DFT results

* MnMo2O8 (space group P-1, triclinic), at 300 K: r2SCAN+U+rVV10 phonon frequency below which 50% of the heat is carried for a grain size of 100 nm 75 cm^-1, phonon frequency below which 90% of the heat is carried for a grain size of 100 nm 274 cm^-1
* HfTaVO6 (space group P4_2nm, tetragonal), at 300 K: r2SCAN+U phonon frequency below which 50% of the heat is carried for a grain size of 100 nm 86 cm^-1, phonon frequency below which 90% of the heat is carried for a grain size of 100 nm 243 cm^-1